Crystal	Symmetry	System	Functional	Remark	Valence band maximum below the vacuum level [eV]
UO2F2	R-3m	sheet, 3 layers	r²SCAN+rVV10+SOC	-	9.0
PdTl2F6(10-10) surface	P-3m1	10.2 Å thick layer	HSE06	-	7.9
AgInSiSe4(110) surface	I-4	outermost layer a half-occupied layer of Se, subsurface Se and AgSi, from the bulk band edges	HSE06	-	7.1
ScCuSnSe2Te(110) surface	Cmcm	11.3 Å thick layer	HSE06	-	5.6
sulvanite Cu3NbTe4	P-43m	(100) surface, ending in half a plane of Cu over 2 Te, from the bulk band edges	HSE06	-	4.8
La2Zn2SbAsO2(102) surface	P4mm	outermost layer O, subsurface Zn and Sb, from the bulk band edges	HSE06	-	3.7
DyPtSb(311) surface	F-43m	outermost layer Pt, subsurface Sb, from the bulk band edges	HSE06	4f levels left out	4.5
cubic RbNiF3	Pm-3m	(210) surface, ending in half a plane of RbF over NiF2, from the bulk band edges	r²SCAN+U	-	6.7